DFT results

1. tetragonal intermetallic W₂CuPt (space group P4/mmm, no. 123): SOGGA unit-cell volume (4 atoms) 57.19 Å³
2. cubic perovskite potassium magnesium fluoride: PBE unit-cell volume 67.90 Å³, number of atoms in the cell 5
3. orthorhombic yttrium protactinium selenide Y₂Pa₂Se₇ (space group Imm2, no. 44): r2SCAN unit-cell volume (Z = 2) 540.3 Å³
4. orthorhombic tantalum vanadium silicide TaVSi (space group Pnma, no. 62): r2SCAN unit-cell volume (12 atoms) 173.6 Å³